DFT results

Task: estimate the HSE result for PuIn3 (P4/mmm) (remark: not the ground state).
Answer: calculated VBM–CBM gap 0.00 eV

Q: What does r²SCAN give for Pt₂NiSc (I4/mmm)?
A: The net magnetization is 0.15 T and the spin polarisation at the Fermi level is -53 %.

Q: What does HSE give for Li3Mn2(HP2O7)(P2O7) (P1)?
A: The calculated direct band gap is 5.48 eV.

Task: estimate the r²SCAN+rVV10 result for amorphous As₀.₃Ge₀.₃Te₀.₂₈Se₀.₁₂ (remark: a learned potential made the glass).
Answer: ρ 5.06 g/cm3

Q: What does r²SCAN give for ZnAgSr₂ (Amm2)?
A: The average Sr Bader charge is 1.25 e, the average Ag Bader charge is -1.40 e and the average Zn Bader charge is -1.09 e.

Task: estimate the r²SCAN result for Pd₁₀Mg₅Si₁₆ (F4̄3m).
Answer: Pd 4d contribution to N(E_F) in states per eV per Pd atom 0.13 and Si 3p contribution to N(E_F) in states per eV per Si atom 0.17

Q: What does r²SCAN+U give for Co₂MnTi₃P₆O₂₄ (P1)?
A: The number of 3p electrons per phosphorus atom in filled states is 1.0, the occupied P 3p band centre relative to the VBM is -7.13 eV, the number of 2p electrons per oxygen atom in filled states is 5.0 and the occupied O 2p band centre relative to the VBM is -4.92 eV.

Q: What does r²SCAN+rVV10 give for In₃Te₄ (C2/m)?
A: The average In Bader charge is 0.83 e and the average Te Bader charge is -0.62 e.